Formula  Symmetry  Theory  Result
Ca₄AuCu  I422, No. 97  SevenNet-0 (machine-learned potential)  unit-cell volume (Z = 2) 351.0 Å³
TaTiSi₂  Cmmm, No. 65  DFT-PBE  unit-cell volume (8 atoms) 123.3 Å³
apatite-type Ba₅Os₃O₁₅Cl  -  DFT-r2SCAN  unit-cell volume (48 atoms) 816.0 Å³
Pt₂Ni₃In₄  P3m1, No. 156  DFT-HSE06  unit-cell volume (9 atoms) 157.9 Å³
LiInHf₂O₆  Pmm2, No. 25  DFT-PBEsol  unit-cell volume 139.7 Å³; number of formula units Z 1; volume per atom 13.97 Å³
TaNbNi₂B₂  Pmc2₁, No. 26  DFT-PBE  unit-cell volume 132.8 Å³; number of formula units Z 2; volume per atom 11.07 Å³
Hf₂CrMn  Fm3̄m, No. 225  DFT (LDA)  unit-cell volume 242.7 Å³; number of formula units Z 4
Cr₂Mn₃Al  P4/mmm, No. 123  DFT-PBEsol  unit-cell volume (6 atoms) 66.98 Å³
Sr₂ZrSnSi₂O₁₀  Pna2₁, No. 33  DFT-HSE06  unit-cell volume 947.2 Å³; number of formula units Z 4
Nb3Fe8Cu  R3m  DFT-r2SCAN  unit-cell volume (hexagonal axes, Z = 3) 474.1 Å³
EuIrSi  Pnma  DFT-r2SCAN  unit-cell volume (12 atoms) 223.1 Å³; volume per atom 18.59 Å³
Tl₂ZnCl₄  P2₁, No. 4  PET-OMat-S (machine-learned potential)  unit-cell volume (14 atoms) 453.2 Å³; volume per atom 32.37 Å³
Sn₂SSe₃  P3̄m1, No. 164  MACE-MPA-0+D3(BJ) (machine-learned potential)  unit-cell volume 298.7 Å³; number of formula units Z 2
Ti₆CN  P3̄1c, No. 163  DFT-r2SCAN  unit-cell volume (Z = 2) 225.8 Å³; volume per atom 14.11 Å³
Cs₂Rh₂NiS₄  Cmme, No. 67  DFT-r2SCAN  unit-cell volume (Z = 4) 913.1 Å³
HfSi₄C₅  R3m, No. 160  GFN1-xTB (tight binding)  unit-cell volume (hexagonal axes, Z = 3) 368.3 Å³; volume per atom 12.28 Å³